r2SCAN gives MgZn2In2O6 [R3m] (-2% biaxial strain in the (11-20) plane) a lowest optical phonon at the zone centre (negative if imaginary) of 55.35 cm⁻¹, a mean electronic relative permittivity of 4.069 and a long-wavelength refractive index (mean over directions) of 2.017.

optPBE-vdW predicts that AgBiTe2 [#160] has a lowest optical phonon at the zone centre (negative if imaginary) of 14.83 cm⁻¹.

PET-OMat-S (machine-learned potential) predicts that MgZr3Ir2NiAl2 [Amm2] has a lowest optical phonon at the zone centre (negative if imaginary) of 108.7 cm⁻¹.

PET-OMat-S (machine-learned potential) predicts that Ge3SeTe2 [#156] ((0001) in-plane biaxial strain of +1.2%) has a lowest optical phonon at the zone centre (negative if imaginary) of 48.60 cm⁻¹.

PBEsol predicts that PdAlTe4 [#12] ((001) in-plane biaxial strain of -1.6%) has a lowest optical phonon at the zone centre (negative if imaginary) of 62.65 cm⁻¹.

PBEsol gives Cu2GaBTe4 [I-4] (+0.5% uniaxial strain along [100]) a lowest optical phonon at the zone centre (negative if imaginary) of 59.04 cm⁻¹.

HSE06 gives TaMo2N [C2/m] a lowest optical phonon at the zone centre (negative if imaginary) of 126.5 cm⁻¹.

r2SCAN+rVV10 gives RuSeF [P3m1] a lowest optical phonon at the zone centre (negative if imaginary) of 185.6 cm⁻¹.

PET-OMat-S (machine-learned potential) gives InSb-IV [#63] (-1.2% strain applied along the [100] axis) a lowest optical phonon at the zone centre (negative if imaginary) of 11.88 cm⁻¹.

PBEsol predicts that RbTlS5 [#8] has a lowest optical phonon at the zone centre (negative if imaginary) of 40.97 cm⁻¹, a mean electronic relative permittivity of 5.923 and a long-wavelength refractive index (mean over directions) of 2.434.

PET-MAD-S 1.6 (machine-learned potential) predicts that Na2AcYS4 [#10] (at 1.5 GPa) has a lowest optical phonon at the zone centre (negative if imaginary) of 58.56 cm⁻¹.

PBEsol gives BaSrGa2Sn2 [P4mm] a lowest optical phonon at the zone centre (negative if imaginary) of 53.08 cm⁻¹, a resistivity from phonons at 300 K (in the basal plane) of 53.32 μΩ cm, a resistivity from phonons at 300 K (along c) of 212.0 μΩ cm, an electron-phonon coupling constant λ of 0.711 and an electrons' mean free path at 300 K of 3.341 nm.

SevenNet-0 (machine-learned potential) gives CaMgYWO6 [#8] a lowest optical phonon at the zone centre (negative if imaginary) of 87.89 cm⁻¹.

r2SCAN predicts that Zr4NiCu [#97] has a lowest optical phonon at the zone centre (negative if imaginary) of 109.3 cm⁻¹.

r2SCAN predicts that AgCuAl2O4 [#187] ((0001) in-plane biaxial strain of -1%) has a lowest optical phonon at the zone centre (negative if imaginary) of 62.81 cm⁻¹, a mean lattice thermal conductivity at 300 K of 46.97 W/(m K), a lattice thermal conductivity across the c axis at 300 K of 53.21 W/(m K), a lattice thermal conductivity along the c axis at 300 K of 34.49 W/(m K) and a mean lattice thermal conductivity at 300 K with a single isotope of each element of 47.62 W/(m K).

r2SCAN gives Ag2HgSiS2Se2 [#42] a lowest optical phonon at the zone centre (negative if imaginary) of 11.37 cm⁻¹.

PBEsol gives Y2Se2Te [Immm] a lowest optical phonon at the zone centre (negative if imaginary) of 35.33 cm⁻¹, a mean electronic relative permittivity of 8.165, a mean lattice thermal conductivity at 300 K of 4.037 W/(m K), a mean lattice thermal conductivity at 300 K with a single isotope of each element of 4.083 W/(m K) and a long-wavelength refractive index (mean over directions) of 2.857.

PBEsol predicts that InGaPAs [P3m1] has a lowest optical phonon at the zone centre (negative if imaginary) of 51.64 cm⁻¹.

CHGNet 0.3.0 (machine-learned potential) predicts that CaMnSe2O8 [C2/m] (on the lattice of CaMnS2O8) has a lowest optical phonon at the zone centre (negative if imaginary) of -83.67 cm⁻¹.

SevenNet-l3i5 (machine-learned potential) gives HfCoZn [#63] (+1.5% strain applied along the [100] axis) a lowest optical phonon at the zone centre (negative if imaginary) of 88.75 cm⁻¹.

r2SCAN gives YV2Ge2 [#139] a lowest optical phonon at the zone centre (negative if imaginary) of 130.9 cm⁻¹.

HSE06 gives CrB-type YSi [Cmcm] (+3% biaxial strain in the (100) plane, other dimensions held) a lowest optical phonon at the zone centre (negative if imaginary) of 145.5 cm⁻¹.

PET-MAD-S 1.6 (machine-learned potential) predicts that CsBa2O6At [#148] (using the RbBa2O6At cell parameters) has a lowest optical phonon at the zone centre (negative if imaginary) of 65.13 cm⁻¹.

MACE-MPA-0 (machine-learned potential) predicts that YZr2B6 [#191] has a lowest optical phonon at the zone centre (negative if imaginary) of 209.2 cm⁻¹.

EAM (force field) predicts that Ti3Au [P4/mmm] (+2% biaxial strain in the (001) plane, other dimensions held) (remark: doubtful: it relaxed to a cell whose proportions differ from the given one's by over 8%) has a lowest optical phonon at the zone centre (negative if imaginary) of 75.14 cm⁻¹.

r2SCAN predicts that ferroelectric orthorhombic HfO2 (-3% strain applied along the [001] axis) has a lowest optical phonon at the zone centre (negative if imaginary) of 130.4 cm⁻¹, a mean lattice thermal conductivity at 300 K of 13.13 W/(m K) and a mean lattice thermal conductivity at 300 K with a single isotope of each element of 13.18 W/(m K). Experiment gives unstrained HfO2 (phase not stated) a thermal conductivity of 1.67 W/(m K) (311 K).

PET-OMat-S (machine-learned potential) gives Co5IrNi3 [P31m] a lowest optical phonon at the zone centre (negative if imaginary) of 102.6 cm⁻¹.

rVV10 gives GeAs2Te4 [#166] (-1.2% strain applied along the [1-100] axis) a lowest optical phonon at the zone centre (negative if imaginary) of -70.80 cm⁻¹.

PET-OMat-S (machine-learned potential) predicts that K2LiI2Br [Immm] has a lowest optical phonon at the zone centre (negative if imaginary) of -129.3 cm⁻¹.

MACE-MPA-0+D3(BJ) (machine-learned potential) predicts that K2BaCd2Te4 [#12] has a lowest optical phonon at the zone centre (negative if imaginary) of 25.60 cm⁻¹.

r2SCAN predicts that Rb2NaAlF6 [P-3m1] has a lowest optical phonon at the zone centre (negative if imaginary) of 69.81 cm⁻¹.

PET-OMat-S (machine-learned potential) predicts that Mg3BN3 [#123] ((001) in-plane biaxial strain of +1.5%) has a lowest optical phonon at the zone centre (negative if imaginary) of 148.9 cm⁻¹.